DFT results

crystal & space group & system & theory & remark & result & experimental value \\
\hline
iridium germanide Ir$_4$Ge$_5$ & No. 11 & - & DFT-r2SCAN & - & nearest neighbours (Ir–Ge) 2.39 Å & - \\
BCoO$_5$Ru & No. 147 & - & r2SCAN+U & the magnetic order is undecided & largest atomic moment 2.70 μB; magnetisation 0.00 T; size of the spin polarisation at Fermi level 0.00 % & - \\
Zn0.9375Cd0.0625S0.375Se0.625/Ge0.96875Sn0.03125 on Ge(110) & - & - & HSE06 + spin-orbit coupling & this method failed a lab check: barrier for electrons & electron barrier from the first layer into the second -0.047 eV & - \\
intermetallic Y$_3$NbFe$_8$ & No. 160 & - & r2SCAN + spin-orbit coupling & - & orbital moments (spins along c, Nb) -0.029 μB; orbital moments (spins along a, Nb) -0.029 μB & - \\
francium rubidium bromide FrRb$_2$Br$_3$ & No. 164 & (10$\bar{1}$0) surface plane, thickness t = 17.1 Å & DFT-HSE06 & - & calculated band gap 3.93 eV & - \\
Ga4N3As & P3m1 & - & DFT-PBEsol & - & lowest optical phonon at the zone centre (negative if imaginary) 49.09 cm⁻¹ & - \\
GeO$_2$ & No. 46 & - & r2SCAN + spin-orbit coupling & - & valence spin splitting 0.00 meV; conduction spin splitting 0.00 meV & - \\
SnTiSSe3 & Pm & - & r2SCAN+rVV10 & - & energy of formation -0.86 eV per atom & - \\
indium iridium oxide InIrO & No. 2 & - & DFT-r2SCAN & - & volume 14.6 Å³ per atom & - \\
O$_9$S$_2$Zn$_3$ & No. 63 & positive charge carriers (holes) & HSE06 + spin-orbit coupling & - & highest power factor over relaxation time (300 K) 6.6 ×10¹⁰ W/(m K² s); highest power factor over relaxation time (600 K) 11 ×10¹⁰ W/(m K² s); highest power factor over relaxation time (900 K) 14 ×10¹⁰ W/(m K² s) & - \\
bismuth vanadium oxide Bi$_4$V$_2$O$_{11}$ & No. 8 & - & DFT-r2SCAN & - & nearest neighbours (V–O) 1.64 Å; nearest neighbours (Bi–O) 2.10 Å & - \\
FeTiO3F & Pc & - & r2SCAN+U & - & net moment 0.00 μB per atom & - \\
nickel iron telluride NiFeTe & No. 164 & - & r2SCAN+rVV10 & - & sizes of spin moments (with spin-orbit coupling, Ni) 0.45 μB; sizes of spin moments (with spin-orbit coupling, Fe) 2.91 μB; net spin moment (with spin-orbit coupling) 3.26 μB per formula unit & - \\
CaFe2O4-type In$_2$O$_4$Sr & - & - & G₀W₀@r2SCAN & - & least direct gap by G0W0 from r2SCAN 3.92 eV; excess of the least direct gap over the band gap by G0W0 from r2SCAN 0.05 eV & band gap = 3.6 eV (tunnel structure) \\
bartelkeite (PbFeGe$_3$O$_7$(OH)$_2$·H$_2$O) & - & 300 K & r2SCAN+U & - & lattice thermal conductivity (a) 2.4 W/(m K); lattice thermal conductivity (b) 2.5 W/(m K); lattice thermal conductivity (c) 1.9 W/(m K) & - \\
iridium fluoride IrF$_4$ & No. 43 & (0 0 1) surface plane, outermost layer IrF$_2$, subsurface 2 F, from the bulk band edges & DFT-r2SCAN & - & surface ionization energy 6.86 eV & - \\